| Crystal | Symmetry | Method | Remark | Result |
|---|---|---|---|---|
| CuAu-ordered Ga₂AsSb | - | optB88-vdW | - | unit-cell volume 109.3 Å³; number of formula units Z 1; volume per atom 27.34 Å³ |
| TaNb3Ge2Se2 | C2 | PET-MAD-S 1.6 (machine-learned potential) | - | unit-cell volume 281.2 Å³; number of atoms in the cell 16 |
| wurtzite AlN | P6₃mc | PET-OMAD-S (machine-learned potential) | - | unit-cell volume 41.86 Å³; number of formula units Z 2 |
| PdNiIn₂ intermetallic | Fm-3m | BEEF-vdW | - | unit-cell volume 277.6 Å³; number of formula units Z 4 |
| scandium arsenide Sc₇As₃ | P6₃mc | PBE | - | unit-cell volume (20 atoms) 421.6 Å³; volume per atom 21.08 Å³ |
| Ti2Al | P63/mmc | PBEsol | - | unit-cell volume 96.54 Å³; number of atoms in the cell 6; volume per atom 16.09 Å³ |
| WMo₂ intermetallic | Fmmm | PBE | - | unit-cell volume 190.6 Å³; number of atoms in the cell 12 |
| Sb2Si2O7 | C2/m | BEEF-vdW | - | unit-cell volume (Z = 2) 305.4 Å³ |
| Pd₉PtSn₂ intermetallic | P4/mmm | r²SCAN | - | unit-cell volume (Z = 1) 187.8 Å³ |
| Y₄AgIn intermetallic | P4/mmm | PET-OMat-S (machine-learned potential) | - | unit-cell volume 169.1 Å³; number of atoms in the cell 6 |
| sodium lanthanum cesium telluride NaLa₂CsTe₄ | P2/m | AM05 | - | unit-cell volume 316.7 Å³; number of atoms in the cell 8 |
| delafossite AgAlO₂ | R-3m | PBEsol | - | unit-cell volume (hexagonal axes) 131.4 Å³; number of atoms in the cell 12; volume per atom 10.95 Å³ |
| TiFeOsSi | F-43m | r²SCAN | - | unit-cell volume (Z = 4) 200.6 Å³; volume per atom 12.54 Å³ |
| Pt₄Ag intermetallic | R-3m | PBEsol | - | unit-cell volume (hexagonal axes, 15 atoms) 228.9 Å³ |
| rock-salt ScSb | Fm-3m | PBE | - | unit-cell volume 204.4 Å³; number of formula units Z 4 |
| PtNiCuAl intermetallic | P4mm | PBEsol | - | unit-cell volume 50.08 Å³; number of formula units Z 1 |
| Ta₁₀FeCo intermetallic | I4/mmm | SevenNet-0 (machine-learned potential) | - | unit-cell volume 410.0 Å³; number of formula units Z 2 |
| cesium calcium cadmium sulfide Cs₂CaCd₂S₄ | C2/m | Hartree-Fock+SOC | - | unit-cell volume (Z = 2) 599.5 Å³ |
| barium sulfide BaS₃ | Aea2 | PBEsol | - | unit-cell volume (Z = 4) 432.7 Å³ |
| BiSe2 | C2/m | optB86b-vdW | - | unit-cell volume 662.6 Å³; number of atoms in the cell 24 |
| indium telluride In₃Te₂ | C2/m | MACE-MPA-0 (machine-learned potential) | - | unit-cell volume 319.9 Å³; number of formula units Z 2 |
| Nd2CuS4 | I4/mmm | PBEsol | - | unit-cell volume 281.6 Å³; number of atoms in the cell 14; volume per atom 20.12 Å³ |
| Hg3Te2Cl2 | I213 | r²SCAN+rVV10 | - | unit-cell volume (28 atoms) 807.5 Å³ |
| FeAlNAs | P3m1 | PET-OMat-S (machine-learned potential) | not the ground state | unit-cell volume 63.15 Å³; number of formula units Z 1 |
| cadmium tin sulfide CdSnS₂ | C2/m | r²SCAN | - | unit-cell volume (16 atoms) 359.1 Å³ |
| Ti₂Sn₃S₇Se₃ | P3m1 | PET-OMAD-S+D3(BJ) (machine-learned potential) | - | unit-cell volume (15 atoms) 304.2 Å³ |
| BaCa₂Sn intermetallic | Cmcm | HISS | - | unit-cell volume (16 atoms) 652.9 Å³ |
| wurtzite ZnS | P63mc | revPBE+D3 | - | unit-cell volume 76.98 Å³; number of formula units Z 2 |
| SmPd₂Al₃ intermetallic | P6/mmm | r²SCAN | - | unit-cell volume 106.7 Å³; number of atoms in the cell 6 |
| hafnium zirconium sulfide HfZrS₄ | Pmmn | PBE | - | unit-cell volume 246.4 Å³; number of formula units Z 2 |
| ScHOSe | P2₁/m | PBEsol | - | unit-cell volume (8 atoms) 111.5 Å³; volume per atom 13.94 Å³ |
| hafnium titanium oxide HfTi₃O₈ | P2/c | HSE06 | - | unit-cell volume 255.6 Å³; number of atoms in the cell 24 |